First-principles data

NaLiCoBr4 (I-4) was studied in r2SCAN+U+rVV10, where its Co magnetic moment equals 2.61 μB and its Br magnetic moment equals 0.04 μB.
Within r2SCAN+rVV10, Ca2CuO2Br2 (I4/mmm) is found to have a Cu–O nearest-neighbor distance of 1.92 Å, a Ca–O nearest-neighbor distance of 2.47 Å and a Cu–Br nearest-neighbor distance of 2.95 Å.
the interface of Al0.5Ga0.5As0.625P0.375 with Al0.625In0.375P, coherently strained to (001)-oriented GaAs was studied in HSE06+SOC, where its ΔEc (Al0.625In0.375P relative to Al0.5Ga0.5As0.625P0.375) equals -0.157 eV, its ΔEv (Al0.5Ga0.5As0.625P0.375 relative to Al0.625In0.375P) equals 0.420 eV, its calculated band gap Eg of Al0.5Ga0.5As0.625P0.375 equals 1.879 eV and its calculated band gap Eg of Al0.625In0.375P equals 2.141 eV.
Ba2GeSn2 (C2/m, no. 12) was studied in r2SCAN, where its volume equals 34.3 Å³/atom.
BiIrO6Sr2 (R-3, no. 148) was studied in r2SCAN, where its band gap pressure coefficient equals 3.5 meV/GPa, its calculated volumetric deformation potential of the energy gap equals -0.46 eV, its calculated logarithmic volume derivative of the minimum direct bandgap equals -0.90 eV, its normalized volume derivative of the magnetic moment, (V/M)(dM/dV) equals 0.61 and its bulk modulus under hydrostatic loading equals 131 GPa.
Within DD-RSH-CAM, a Cl_O center in BaO9Ti4 (Pmmn, no. 59) (Wyckoff 4e, x = 0.25, y = 0.6, z = 0.94) (remark: further charges may be stable) is found to have a zero-phonon line for hole capture in charge state 0 of 4.02 eV, a reorganisation energy λ for hole capture by a centre of charge 0 of 1.10 eV, a mean phonon energy ħω for hole capture at q = 0 of 84 meV, a lower bound on the Huang–Rhys factor S for hole capture in charge state 0 of 13.1, a classical barrier for nonradiative hole capture in charge state 0 of 1.94 eV and a vertical emission energy for radiative hole capture by the 0 state of 2.92 eV.
Within r2SCAN, orthorhombic Ni10Zr7 (Cmce, no. 64) is found to have a second-order elastic constant C11 of 211 GPa, a second-order elastic constant C12 of 127 GPa, a second-order elastic constant C13 of 130 GPa, a second-order elastic constant C22 of 208 GPa, a second-order elastic constant C23 of 140 GPa and a second-order elastic constant C33 of 207 GPa.
BiLaPd6 (P4/mmm, no. 123) was studied in OFR2, where its heat of formation equals -0.49 eV atom⁻¹.
Within r2SCAN with HSE06's opening, amorphous SiO2/largely crystalline HfO2 with an oxide layer of 50% Pm and 50% Zr, at 3.6×10¹⁴ cations/cm² (remark: a learned potential made the glass; this method failed its lab check; 4f levels left out) is found to have a calculated band gap Eg of the slab of 5.059 eV.
Ba2BiHfO6 (I4/m) was studied in r2SCAN, where its real part of the dielectric constant at a wavelength of 633 nm equals 5.2 and its imaginary permittivity ε″ at 633 nm equals 0.71.
Mn2SiW (Ama2, no. 40) was studied in PBEsol+SOC, where its calculated bandgap equals 0.00 eV.
BBe3O7Ta (R3m, no. 160) was studied in r2SCAN, where its calculated bandgap equals 4.14 eV.
Within r2SCAN, Nd3UO6Cl3 (P63/m) is found to have a B/G of 1.99, a longitudinal acoustic velocity of 4.73 km/s, a transverse acoustic velocity of 2.59 km/s, an average sound velocity of 2.89 km/s, a T_Debye of 339 K and a κL,min of 0.85 W/m·K.
Within r2SCAN+rVV10 with HSE06 band edges, In vacancy in InAlSb2 (R3m) (in the growth that favours it most) (remark: further charges may be stable) is found to have a formation energy with the Fermi level at midgap of 1.66 eV.
Within r2SCAN, PtSi (Cmcm, no. 63) is found to have a transition temperature Tc calculated with μ* set to 0.10 of 1.0 K and a transition temperature Tc calculated with μ* set to 0.16 of 0.23 K.
Within r2SCAN with HSE06 band edges, a VH2 contact on GaAs(100) (remark: this method failed its lab check) is found to have an n-type Schottky barrier height of 0.41 eV and a p-type Schottky barrier height of 0.82 eV.